{"formula": "Zn5S3SeTe", "sg": "Imm2, no. 44", "case": "-1.5% equibiaxial strain in (001), other strain components zero", "xc": "WC", "remark": "doubtful", "directional harmonic mean hole mass ⟨1/mh*⟩⁻¹ [m_e]": 0.457}
{"formula": "Li2NaAs", "sg": "Fm-3m, no. 225", "xc": "SCAN", "directional harmonic mean hole mass ⟨1/mh*⟩⁻¹ [m_e]": 0.321, "Hill shear modulus [GPa]": 27.20, "Young's modulus (Voigt–Reuss–Hill average) [GPa]": 64.45, "C11 [GPa]": 65.80}
{"formula": "β-SiC", "case": "-3% strain along the [001] axis, no transverse cell relaxation", "observed": "unstrained SiC (3C, F-43m): hole mass = 0.45 m_e", "xc": "DFT (LDA)", "directional harmonic mean hole mass ⟨1/mh*⟩⁻¹ [m_e]": 0.511, "ΔE vs. the undeformed cell [meV per atom]": 11.58, "uniaxial stress (tension positive) [GPa]": -12.29}
{"formula": "CaPbHf2O6", "sg": "Pmm2", "xc": "LAK", "remark": "doubtful", "directional harmonic mean hole mass ⟨1/mh*⟩⁻¹ [m_e]": 2.199}